Calculated properties

r²SCAN run on BaO₄SiSr [P2₁2₁2₁], for T = 300 K finished: lattice thermal conductivity κL = 1.6 W m-1 K-1, phonon thermal conductivity of the isotopically pure crystal = 1.6 W m-1 K-1, lattice thermal conductivity κL for 100 nm grains = 1.4 W m-1 K-1, lattice thermal diffusivity = 0.76 mm²/s, isochoric heat capacity Cv = 2.12 MJ/(m³ K), heat-capacity-weighted anharmonic linewidth-to-frequency ratio in percent = 2.9
r²SCAN run on Ba2Ag(BO3)2 [C2/m] finished: elastic modulus c11 = 68.3 GPa, elastic modulus c12 = 48.0 GPa, elastic modulus c13 = 36.9 GPa, elastic modulus c22 = 203 GPa, elastic modulus c23 = 69.1 GPa, elastic modulus c33 = 123 GPa
r²SCAN + spin-orbit coupling run on Ca₃Cl₈Ga₂ [C2/m] finished: SOC-induced valence-band spin splitting = 0.00 meV, valence-band spin-splitting constant = 0.00 eV Å, conduction band spin-splitting energy = 0.00 meV, k-linear conduction-band spin-splitting coefficient = 0.00 eV Å
r²SCAN run on Ni₃Zr₂ [Fdd2] finished: real part ε1 of the complex permittivity for 633 nm light = 0.65, imaginary dielectric function ε2(633 nm) = 30